Compound; Symmetry; System; Functional; P-wave modulus M as provided to AMSET [GPa]
W3MoSe8; P-6m2; -; strained cells' stresses (r2SCAN+rVV10); 100
Ba3AlP3; Cmce; temperature: 600, bands: hse06, carriers: holes, doping: 19; strained cells' stresses (r2SCAN); 71
TlYTe2; R-3m; temperature: 600, bands: hse06, carriers: holes, doping: 19; strained cells' stresses (r2SCAN+rVV10); 65
Ra₂HgSn; Fm3̄m, no. 225; temperature: 600, bands: hse06, carriers: holes, doping: 19; strained cells' stresses (r2SCAN); 48
CdZn4Te5; I-4; temperature: 600, bands: hse06, carriers: electrons, doping: 19; strained cells' stresses (r2SCAN); 77
ordered Ge₀.₅Si₀.₅O₂; I4̄, no. 82; -; strained cells' stresses (r2SCAN); 59
corundum-type In2O3; R-3c; temperature: 900, bands: hse06, carriers: electrons, doping: 19; strained cells' stresses (r2SCAN); 268
Ba₂YInSe₅; Cmc2₁, no. 36; -; strained cells' stresses (r2SCAN); 66